Simulation summary

Calculations on tetragonal Mg<sub>2</sub>TeSe (space group #122) (at 300 K) with r²SCAN+rVV10 yield an upper cut-off frequency enclosing 50% of the integrated spectral thermal conductivity κ(ω) of 38 cm-1 and an upper cut-off frequency enclosing 90% of the integrated spectral thermal conductivity κ(ω) of 84 cm-1.
With r²SCAN+U, we obtain for CoSb2O6 (space group P42/mnm) (at 600 K) an upper cut-off frequency enclosing 50% of the integrated spectral thermal conductivity κ(ω) of 93 cm-1 and an upper cut-off frequency enclosing 90% of the integrated spectral thermal conductivity κ(ω) of 213 cm-1.
With DFT (r2SCAN), we obtain for monoclinic Mn<sub>3</sub>K<sub>2</sub>S<sub>4</sub> (space group #13) (at 300 K) an upper cut-off frequency enclosing 50% of the integrated spectral thermal conductivity κ(ω) of 44 cm-1 and an upper cut-off frequency enclosing 90% of the integrated spectral thermal conductivity κ(ω) of 139 cm-1.
Calculations on cotunnite-type CaH2 (space group Pnma) (at 600 K) with DFT (r2SCAN) yield an upper cut-off frequency enclosing 50% of the integrated spectral thermal conductivity κ(ω) of 117 cm-1 and an upper cut-off frequency enclosing 90% of the integrated spectral thermal conductivity κ(ω) of 219 cm-1.
With DFT (r2SCAN), we obtain for Mg2SeS (space group I-42d) (at 600 K) an upper cut-off frequency enclosing 50% of the integrated spectral thermal conductivity κ(ω) of 52 cm-1 and an upper cut-off frequency enclosing 90% of the integrated spectral thermal conductivity κ(ω) of 132 cm-1.
With DFT (r2SCAN), we obtain for orthorhombic SmKF<sub>4</sub> (space group #62) (at 600 K) an upper cut-off frequency enclosing 50% of the integrated spectral thermal conductivity κ(ω) of 55 cm-1 and an upper cut-off frequency enclosing 90% of the integrated spectral thermal conductivity κ(ω) of 147 cm-1.
With DFT (r2SCAN), we obtain for triclinic Hf<sub>7</sub>CeO<sub>16</sub> (space group #2) (at 600 K) an upper cut-off frequency enclosing 50% of the integrated spectral thermal conductivity κ(ω) of 60 cm-1 and an upper cut-off frequency enclosing 90% of the integrated spectral thermal conductivity κ(ω) of 223 cm-1.
With DFT (r2SCAN), we obtain for triclinic Be<sub>8</sub>Na<sub>5</sub>RbO<sub>11</sub> (space group #2) (at 300 K) an upper cut-off frequency enclosing 50% of the integrated spectral thermal conductivity κ(ω) of 216 cm-1 and an upper cut-off frequency enclosing 90% of the integrated spectral thermal conductivity κ(ω) of 585 cm-1.
Calculations on SrGaH5 (space group Pnma) (at 300 K) with DFT (r2SCAN) yield an upper cut-off frequency enclosing 50% of the integrated spectral thermal conductivity κ(ω) of 55 cm-1.
With DFT (r2SCAN), we obtain for CsCl-type cobalt monosilicide (at 600 K) (remark: These force constants put the top of the spectrum at 397 cm⁻¹, where frozen waves give 421, so the fit is doubtful) an upper cut-off frequency enclosing 50% of the integrated spectral thermal conductivity κ(ω) of 153 cm-1 and an upper cut-off frequency enclosing 90% of the integrated spectral thermal conductivity κ(ω) of 290 cm-1.
Calculations on CuPt-ordered AlGaAs<sub>2</sub> (at 300 K) with DFT (r2SCAN) yield an upper cut-off frequency enclosing 50% of the integrated spectral thermal conductivity κ(ω) of 65 cm-1 and an upper cut-off frequency enclosing 90% of the integrated spectral thermal conductivity κ(ω) of 122 cm-1.
Calculations on monoclinic FeCa<sub>5</sub>O<sub>6</sub> (space group #12) (at 600 K) with r²SCAN+U yield an upper cut-off frequency enclosing 50% of the integrated spectral thermal conductivity κ(ω) of 71 cm-1 and an upper cut-off frequency enclosing 90% of the integrated spectral thermal conductivity κ(ω) of 324 cm-1.
Calculations on LaAu3Sc4O12 (space group Im-3) (at 600 K) with DFT (r2SCAN) yield an upper cut-off frequency enclosing 50% of the integrated spectral thermal conductivity κ(ω) of 63 cm-1 and an upper cut-off frequency enclosing 90% of the integrated spectral thermal conductivity κ(ω) of 200 cm-1.
Calculations on orthorhombic Lu<sub>2</sub>Ba<sub>2</sub>O<sub>5</sub> (space group #46) (at 600 K) with DFT (r2SCAN) yield an upper cut-off frequency enclosing 50% of the integrated spectral thermal conductivity κ(ω) of 37 cm-1 and an upper cut-off frequency enclosing 90% of the integrated spectral thermal conductivity κ(ω) of 187 cm-1.
Calculations on monoclinic SnZr<sub>2</sub>Ca<sub>3</sub>N<sub>6</sub> (space group #12) (at 600 K) with DFT (r2SCAN) yield an upper cut-off frequency enclosing 50% of the integrated spectral thermal conductivity κ(ω) of 79 cm-1 and an upper cut-off frequency enclosing 90% of the integrated spectral thermal conductivity κ(ω) of 265 cm-1.
Calculations on ilmenite-type cobalt titanium trioxide (at 300 K) with r²SCAN+U yield an upper cut-off frequency enclosing 50% of the integrated spectral thermal conductivity κ(ω) of 78 cm-1 and an upper cut-off frequency enclosing 90% of the integrated spectral thermal conductivity κ(ω) of 212 cm-1.
Calculations on La3CuSiS7 (space group P63) (at 600 K) with DFT (r2SCAN) yield an upper cut-off frequency enclosing 50% of the integrated spectral thermal conductivity κ(ω) of 40 cm-1 and an upper cut-off frequency enclosing 90% of the integrated spectral thermal conductivity κ(ω) of 99 cm-1.
With DFT (r2SCAN), we obtain for Hf2FePtBi2 (space group I-42d) (at 300 K) an upper cut-off frequency enclosing 50% of the integrated spectral thermal conductivity κ(ω) of 47 cm-1 and an upper cut-off frequency enclosing 90% of the integrated spectral thermal conductivity κ(ω) of 107 cm-1.
With DFT (r2SCAN), we obtain for hexagonal Hf<sub>2</sub>N<sub>2</sub>Se (space group #194) (at 600 K) an upper cut-off frequency enclosing 50% of the integrated spectral thermal conductivity κ(ω) of 96 cm-1 and an upper cut-off frequency enclosing 90% of the integrated spectral thermal conductivity κ(ω) of 177 cm-1.
With DFT (r2SCAN), we obtain for orthorhombic RuSbAs (space group #31) (at 600 K) an upper cut-off frequency enclosing 50% of the integrated spectral thermal conductivity κ(ω) of 89 cm-1 and an upper cut-off frequency enclosing 90% of the integrated spectral thermal conductivity κ(ω) of 179 cm-1.
With DFT (r2SCAN), we obtain for orthorhombic GaNdBaO<sub>4</sub> (space group #19) (at 600 K) an upper cut-off frequency enclosing 50% of the integrated spectral thermal conductivity κ(ω) of 45 cm-1 and an upper cut-off frequency enclosing 90% of the integrated spectral thermal conductivity κ(ω) of 151 cm-1.
With DFT (r2SCAN), we obtain for Cu2(PO4)F (space group C2/c) (at 300 K) an upper cut-off frequency enclosing 90% of the integrated spectral thermal conductivity κ(ω) of 365 cm-1.
Calculations on BiScSe3 (space group R3m) (at 600 K) with r²SCAN+rVV10 yield an upper cut-off frequency enclosing 50% of the integrated spectral thermal conductivity κ(ω) of 34 cm-1 and an upper cut-off frequency enclosing 90% of the integrated spectral thermal conductivity κ(ω) of 92 cm-1.
With DFT (r2SCAN), we obtain for monoclinic technetium(IV) oxide (at 300 K) an upper cut-off frequency enclosing 50% of the integrated spectral thermal conductivity κ(ω) of 102 cm-1 and an upper cut-off frequency enclosing 90% of the integrated spectral thermal conductivity κ(ω) of 232 cm-1.